Task: estimate the r2SCAN with the coupling to phonons result for Zr2Nb2Zn intermetallic (space group P4/mmm).
Answer: Sommerfeld coefficient γ (r2SCAN, SOC-corrected where applicable) 18.59 mJ/(mol K²)

Q: What does r2SCAN meta-GGA give for HfCuAu intermetallic (space group I4mm) (remark: metallic, and in good metals electrons carry most of the heat)?
A: The bulk/shear modulus ratio is 3.71, the longitudinal elastic wave velocity (v_l) is 3.86 km s⁻¹, the S-wave velocity V_S is 1.72 km s⁻¹, the mean sound speed is 1.94 km s⁻¹, the T_Debye is 226 K and the minimum lattice contribution to the thermal conductivity is 0.62 W/(m·K).

Q: What does r2SCAN meta-GGA give for magnesium zinc oxide (MgZn4O5) (space group P3m1)?
A: The average electron effective mass is 0.29 m_0.

Task: estimate the DFT (PBEsol) result for Zr4N5H (space group Cm).
Answer: shear modulus 123 GPa and modulus of elasticity 306 GPa

Q: What does r2SCAN+U+rVV10 give for K4Ti4OI12 (space group Cm)?
A: The atomic volume is 36 Å^3/atom.

Q: What does r2SCAN+rVV10 give for zinc tin phosphide (110) covered by copper indium diselenide (110) (remark: not checked against measurements)?
A: The E_v(CuInSe2) - E_v(ZnSnP2) is 0.33 eV and the E_c(CuInSe2) - E_c(ZnSnP2) is -0.95 eV.

Task: estimate the r2SCAN+rVV10 with HSE06 band edges result for Sb at the Se position in Ba2TeSe2 (space group I4/mmm) (at the chemical potential limit most favorable to the defect) (remark: further charges may be stable).
Answer: energy of formation for net charge +3 with the electron chemical potential at the VBM 1.72 eV, energy of formation for net charge +2 with the electron chemical potential at the VBM 2.00 eV, energy of formation for net charge +1 with the electron chemical potential at the VBM 2.19 eV, energy of formation for net charge 0 with the electron chemical potential at the VBM 2.75 eV and energy of formation for net charge -1 with the electron chemical potential at the VBM 3.68 eV

Task: estimate the r2SCAN meta-GGA result for Ba3Pd4Sn2 intermetallic (space group C2/m).
Answer: formation enthalpy -0.7 eV/atom

Task: estimate the r2SCAN + spin-orbit coupling result for holes in AgGaSeS (space group Cc).
Answer: (S²σ/τ)_max at room temperature subject to abs(S) ≥ 100 μV/K 10 ×10¹⁰ W/(m K² s)

Task: estimate the PET-OMat-S (machine-learned potential) result for YZn3Cu2 intermetallic (space group Cmmm).
Answer: atomic volume 16 Å^3/atom

Q: What does MACE-MPA-0 (machine-learned potential) give for Mn2In3 intermetallic (space group P4/m) (remark: not the ground state)?
A: The lowest optical phonon frequency at Γ (imaginary shown as negative) is 52.79 cm⁻¹.

Task: estimate the r2SCAN+rVV10 result for AgCu2SbTe4 (space group I-42m).
Answer: DOS(E_F) (with SOC) 0.13 per eV per atom